Calculated properties

Crystal	Space group	Theory	Result
NaTaTe2	P21/m	r2SCAN+rVV10	cell volume V (8 atoms) 199.4 Å³
Sr₂Ag₈ZnHg	P6̄m2	rMS-RPBEl	unit cell volume 263.5 Å³; number of formula units Z 1
RuRhAgAl	F4̄3m	MACE-MPA-0 (machine-learned potential)	conventional cell volume 238.3 Å³; number of formula units Z 4
MgScCH	P4/mmm	SevenNet-l3i5 (machine-learned potential)	volume of the conventional unit cell (Z = 1) 46.02 Å³
Nb₄CuSi	P4/mcc	r2SCAN	unit-cell volume 193.9 Å³; number of formula units Z 2
MgB2H2F6	P-3	r2SCAN	conventional cell volume 127.6 Å³; number of formula units Z 1
Ga₂₇As₂₆N	P1	r2SCAN	unit cell volume (Z = 1) 1199 Å³
LaPdSb	F4̄3m	r2SCAN	volume of the unit cell (Z = 4) 318.6 Å³; volume per atom 26.55 Å³
Co2PtPd	Pmmm	PBEsol	volume of the unit cell 51.50 Å³; number of formula units Z 1
PtPdGeSi	Pm	MACE-MPA-0 (machine-learned potential)	unit cell volume (8 atoms) 126.1 Å³
CaAlSn	Pnma	r2SCAN	cell volume V 300.5 Å³; number of formula units Z 4
NaAg₂TlSe₂	P3̄m1	HSE06	unit cell volume 149.5 Å³; number of atoms in the cell 6